r2SCAN gives tetragonal Pd₅AgSi [P4/mmm] a unit-cell volume (7 atoms) of 107.8 Å³.

r2SCAN predicts that tetragonal Pb₄Zr₃O₁₀ [I4/mmm] has a cell volume V (Z = 2) of 508.1 Å³.

r2SCAN+U gives inverse spinel MnFe₂O₄ [P4₁22] a conventional cell volume (28 atoms) of 306.9 Å³.

PET-OMat-S (machine-learned potential) gives monoclinic Ca₂Mn₃O₈ [C2/m] (remark: not the ground state) a volume of the unit cell of 312.3 Å³ and a number of formula units Z of 2.

r2SCAN+rVV10 predicts that rhombohedral K₃Tl₃SnBr₈ [R3̄m] has a conventional cell volume (hexagonal axes, Z = 3) of 1688 Å³.

PBEsol+D3(BJ) gives Cd3ZnTe4 [P-43m] a unit cell volume (8 atoms) of 248.9 Å³.

LDA predicts that ε-CoSi has a volume of the conventional unit cell (8 atoms) of 82.32 Å³.

HSE06 predicts that cubic SrMnIn₃ [Pm3̄m] has a unit cell volume (Z = 1) of 142.7 Å³.

OFR2 gives Ba3GaO [Pm-3m] a cell volume of 154.0 Å³ and a number of atoms in the cell of 5.

MACE-MPA-0 (machine-learned potential) gives rhombohedral Pb₂SeTe [R3̄m] a cell volume (hexagonal axes) of 393.2 Å³ and a number of atoms in the cell of 12.

PET-MAD-S 1.6 (machine-learned potential) predicts that GeSi4C5 [P3m1] has a unit-cell volume (10 atoms) of 106.7 Å³.

r2SCAN+rVV10 predicts that Th3P4-type La₃Te₄ has a volume of the conventional unit cell (28 atoms) of 904.4 Å³.

PBEsol predicts that monoclinic InSnBr₃ [C2/m] has a cell volume of 681.6 Å³ and a number of formula units Z of 4.

r2SCAN+SOC predicts that hexagonal Ba₃P [P6₃/mcm] has a unit cell volume (8 atoms) of 472.2 Å³.

r2SCAN+rVV10 gives V4Cr5 [I4/mmm] a cell volume V of 215.7 Å³, a number of atoms in the cell of 18 and a volume per atom of 11.98 Å³.

r2SCANh gives triclinic YBi₁₅O₂₄ [P1] a unit cell volume (Z = 1) of 704.0 Å³.

r2SCAN+D4 gives monoclinic AlNbO₄ a unit cell volume (Z = 4) of 280.6 Å³.

r2SCAN predicts that orthorhombic GaBAs₂ [Pna2₁] has a unit-cell volume (Z = 4) of 283.5 Å³ and a volume per atom of 17.72 Å³.

PBEsol gives B2 RuAl a cell volume V (Z = 1) of 26.36 Å³.

B1WC gives HgIn2Se4 [P-42m] a unit cell volume (Z = 1) of 196.8 Å³ and a volume per atom of 28.12 Å³.

SevenNet-l3i5 (machine-learned potential) gives tetragonal BaZnAsF [P4/nmm] a volume of the conventional unit cell (8 atoms) of 178.0 Å³ and a volume per atom of 22.25 Å³.

r2SCAN+rVV10 predicts that trigonal PtTe [P3̄m1] has a unit cell volume (Z = 2) of 103.1 Å³.

PBEsol predicts that orthorhombic BaFe₂Te₃ [Cmcm] (remark: doubtful) has a cell volume V (Z = 4) of 676.6 Å³.

r2SCAN gives Ca3Be2Cu2As4 [P-3m1] a unit cell volume of 209.8 Å³ and a number of atoms in the cell of 11.